DFT results

## Zn2MoO4(TeO3) in P21
DFT-r2SCAN results
mean atoms-in-molecules (AIM) basin volume for Zn: 9.8 Å^3
mean atoms-in-molecules (AIM) basin volume for Mo: 10.8 Å^3
mean atoms-in-molecules (AIM) basin volume for Te: 18.6 Å^3
mean atoms-in-molecules (AIM) basin volume for O: 15.3 Å^3

## Ni5SiSe2 in I4/mmm
r²SCAN+rVV10 results
modulus of rigidity: 47.6 GPa
elastic modulus: 114 GPa
Poisson's coefficient ν: 0.20
crystallographic density Dx: 7.13 g cm⁻³
bulk modulus −V(∂P/∂V): 55.6 GPa
elastic anisotropy (universal index): 1.4

## double perovskite Ba2ZnMoO6
DFT-r2SCAN results
area-averaged γ of the equilibrium crystal shape (ECS): 0.93 J m⁻²
Wulff area ratio A_{hkl}/A_total for the dominant form: 54 %
ECS flatness: 1
elongation of the equilibrium morphology: 1
equilibrium morphology sphericity: 0.96
ΔEf (5 nm particle): -2.495 eV per atom

## Rb4OBr2 in I4/mmm
HSE06 + SOC results
undoped Seebeck coefficient α at 900 K (scattering rate ∝ DOS): -926 μV K⁻¹

## Rb3FeO4 in I4/mmm
DFT-r2SCAN results
magnetic moment: 0.62 μB per atom

## F-43m CdSe(111)A on R-3c Cr2O3(0001)
r²SCAN+rVV10 results
work of separation (WoS): 0.736 J m⁻²
minimum interfacial distance: 2.35 angstrom
interface dipole: 0.246 eV

## Sr6Ni5O15 in R32
r²SCAN+U results
Js: 0.072 T

## NaFeO2 in P41212
r²SCAN+U and HSE06 results
maximum thickness-shear electromechanical coupling coefficient k²: 0.0 %
highest e31,f under substrate clamping: 0.02 C m⁻²
energy-harvesting figure of merit FOM_max: 0.01 GPa

## HfRh2Au in P4/mmm
DFT-r2SCAN results
unscreened Drude plasma frequency ħω_p: 4.25 eV
minimum unscreened plasma energy over polarizations: 3.93 eV
lowest plasmon frequency: 13.15 eV
solar absorptance αs (opaque): 46 %
VLT (10 nm film): 13 %
hyperbolic spectral bandwidth Δ(ħω): 0.00 eV

## CdIrAsO6 in P-31c
DFT-r2SCAN results
dNN(As–O): 1.85 angstrom
dNN(Ir–O): 1.96 angstrom
dNN(Cd–O): 2.31 angstrom

## CuScTe2 in R3m
r²SCAN+rVV10 and r²SCAN results
maximum thickness-shear electromechanical coupling coefficient k²: 2.5 %
highest e31,f under substrate clamping: 0.51 C m⁻²
energy-harvesting figure of merit FOM_max: 1.3 GPa

## ZrSe2 monolayer supported on HfN(100)
r²SCAN+rVV10 with HSE06 band edges results
remark: this method failed a lab check: a barrier's change between two contacts, against spectra
electron barrier height: 0.189 eV
hole barrier height: 0.853 eV